SnAtBr in Pnma
functional: r2SCAN+rVV10
electrons per atom (filled shells, Sn 5s): 1.9
band centre from the valence band top (filled shells, Sn 5s): -5.36 eV
electrons per atom (filled shells, Sn 5p): 1.6
electrons per atom (filled shells, At 6p): 5.2
band centre from the valence band top (filled shells, At 6p): -1.45 eV
electrons per atom (filled shells, Br 4p): 5.3

Pd4Zn3Si in I4/mmm
functional: r²SCAN
electrons per atom (filled shells, Pd 4d): 9.5
band centre from the Fermi level (filled shells, Pd 4d): -3.69 eV
electrons per atom (filled shells, Zn 3d): 10
band centre from the Fermi level (filled shells, Zn 3d): -7.69 eV
electrons per atom (filled shells, Si 3p): 3.1
band centre from the Fermi level (filled shells, Si 3p): -4.49 eV

C15 GdFe2
functional: r²SCAN
electrons per atom (filled shells, Gd 5d): 2.6
band centre from the Fermi level (filled shells, Gd 5d): -1.89 eV
electrons per atom (filled shells, Gd 4f): 7.0
band centre from the Fermi level (filled shells, Gd 4f): -4.59 eV
electrons per atom (filled shells, Fe 3d): 6.7
band centre from the Fermi level (filled shells, Fe 3d): -2.15 eV

HfCo4Ag in F-43m
functional: r²SCAN
electrons per atom (filled shells, Hf 5d): 3.3
band centre from the Fermi level (filled shells, Hf 5d): -2.79 eV
electrons per atom (filled shells, Co 3d): 7.8
band centre from the Fermi level (filled shells, Co 3d): -2.75 eV
electrons per atom (filled shells, Ag 4d): 9.7
band centre from the Fermi level (filled shells, Ag 4d): -5.40 eV

Nb6Zn7 in R-3m
functional: r²SCAN
electrons per atom (filled shells, Nb 4d): 4.6
band centre from the Fermi level (filled shells, Nb 4d): -1.70 eV
electrons per atom (filled shells, Zn 3d): 9.9
band centre from the Fermi level (filled shells, Zn 3d): -7.29 eV

Ce5P4S in Immm
functional: r²SCAN
electrons per atom (filled shells, Ce 5d): 2.0
electrons per atom (filled shells, Ce 4f): 1.2
band centre from the Fermi level (filled shells, Ce 4f): -0.41 eV
electrons per atom (filled shells, P 3p): 3.8
band centre from the Fermi level (filled shells, P 3p): -2.42 eV
electrons per atom (filled shells, S 3p): 4.6

ScMg2Rh in P4mm
functional: r²SCAN
electrons per atom (filled shells, Sc 3d): 1.9
band centre from the Fermi level (filled shells, Sc 3d): -1.97 eV
electrons per atom (filled shells, Rh 4d): 8.6
band centre from the Fermi level (filled shells, Rh 4d): -2.65 eV

Rb4SnO3 in Cc
functional: r2SCAN+rVV10
electrons per atom (filled shells, O 2p): 5.2
band centre from the valence band top (filled shells, O 2p): -1.81 eV

Mg2AgAu in P4/mmm
functional: r²SCAN
electrons per atom (filled shells, Ag 4d): 9.9
band centre from the Fermi level (filled shells, Ag 4d): -5.45 eV
electrons per atom (filled shells, Au 5d): 9.8
band centre from the Fermi level (filled shells, Au 5d): -5.04 eV

IrPt5 in Cmmm
functional: r²SCAN
electrons per atom (filled shells, Ir 5d): 7.9
band centre from the Fermi level (filled shells, Ir 5d): -3.23 eV
electrons per atom (filled shells, Pt 5d): 8.9
band centre from the Fermi level (filled shells, Pt 5d): -3.65 eV

Mg2Ni3Ge2 in Pmma
functional: r²SCAN
electrons per atom (filled shells, Ni 3d): 9.0
band centre from the Fermi level (filled shells, Ni 3d): -2.05 eV
electrons per atom (filled shells, Ge 4s): 1.6
band centre from the Fermi level (filled shells, Ge 4s): -9.38 eV
electrons per atom (filled shells, Ge 4p): 3.6
band centre from the Fermi level (filled shells, Ge 4p): -3.70 eV

Pd3In7 in Im-3m
functional: r²SCAN
electrons per atom (filled shells, Pd 4d): 9.3
band centre from the Fermi level (filled shells, Pd 4d): -3.46 eV
electrons per atom (filled shells, In 5s): 1.2
band centre from the Fermi level (filled shells, In 5s): -5.27 eV
electrons per atom (filled shells, In 5p): 1.9
band centre from the Fermi level (filled shells, In 5p): -3.31 eV

ZrNi3P2 in C2/m
functional: r²SCAN
electrons per atom (filled shells, Zr 4d): 3.2
band centre from the Fermi level (filled shells, Zr 4d): -3.28 eV
electrons per atom (filled shells, Ni 3d): 8.8
band centre from the Fermi level (filled shells, Ni 3d): -2.65 eV
electrons per atom (filled shells, P 3p): 3.8
band centre from the Fermi level (filled shells, P 3p): -5.56 eV

PrRuSn in Pnma
functional: r²SCAN
electrons per atom (filled shells, Pr 5d): 2.3
band centre from the Fermi level (filled shells, Pr 5d): -2.00 eV
electrons per atom (filled shells, Ru 4d): 7.5
band centre from the Fermi level (filled shells, Ru 4d): -1.75 eV
electrons per atom (filled shells, Sn 5s): 1.3
band centre from the Fermi level (filled shells, Sn 5s): -7.74 eV

La5Si4 in P41212
functional: r²SCAN
electrons per atom (filled shells, La 5d): 2.1
band centre from the Fermi level (filled shells, La 5d): -1.83 eV
electrons per atom (filled shells, La 4f): 0.1
band centre from the Fermi level (filled shells, La 4f): -1.39 eV
electrons per atom (filled shells, Si 3p): 2.9
band centre from the Fermi level (filled shells, Si 3p): -2.06 eV

Y2IrPd3In2 in P3m1
functional: r²SCAN
electrons per atom (filled shells, Y 4d): 1.9
band centre from the Fermi level (filled shells, Y 4d): -2.51 eV
electrons per atom (filled shells, Ir 5d): 8.2
band centre from the Fermi level (filled shells, Ir 5d): -2.20 eV
electrons per atom (filled shells, Pd 4d): 9.3
band centre from the Fermi level (filled shells, Pd 4d): -3.17 eV

W2IrPt in Pmm2
functional: r²SCAN
electrons per atom (filled shells, W 5d): 5.0
band centre from the Fermi level (filled shells, W 5d): -3.06 eV
electrons per atom (filled shells, Ir 5d): 7.8
band centre from the Fermi level (filled shells, Ir 5d): -3.61 eV
electrons per atom (filled shells, Pt 5d): 8.7
band centre from the Fermi level (filled shells, Pt 5d): -4.76 eV

Ba4GdPt3O12 in C2/m
functional: r²SCAN
electrons per atom (filled shells, Pt 5d): 7.6
band centre from the Fermi level (filled shells, Pt 5d): -4.04 eV
electrons per atom (filled shells, O 2p): 5.0
band centre from the Fermi level (filled shells, O 2p): -2.99 eV

Sc12Cu6Sn in Im-3
functional: r²SCAN
electrons per atom (filled shells, Sn 5p): 3.7
band centre from the Fermi level (filled shells, Sn 5p): -2.81 eV

Mg3In4Sn in C2/m
functional: r²SCAN
electrons per atom (filled shells, Sn 5p): 2.9
band centre from the Fermi level (filled shells, Sn 5p): -2.63 eV

BaCoZnP in P4/nmm
functional: r2SCAN+rVV10
electrons per atom (filled shells, P 3p): 4.1
band centre from the Fermi level (filled shells, P 3p): -4.26 eV

Y3Fe4Si4 in I-43m
functional: r²SCAN
electrons per atom (filled shells, Y 4d): 2.2
band centre from the Fermi level (filled shells, Y 4d): -2.66 eV
electrons per atom (filled shells, Fe 3d): 6.9
band centre from the Fermi level (filled shells, Fe 3d): -2.27 eV
electrons per atom (filled shells, Si 3p): 3.1
band centre from the Fermi level (filled shells, Si 3p): -3.11 eV

Na2PbPuS4 in P2/m
functional: r²SCAN
electrons per atom (filled shells, S 3p): 4.7
band centre from the valence band top (filled shells, S 3p): -2.24 eV

Sc4SnAsTe2 in P2/m
functional: r²SCAN
electrons per atom (filled shells, Te 5p): 4.7
band centre from the Fermi level (filled shells, Te 5p): -4.05 eV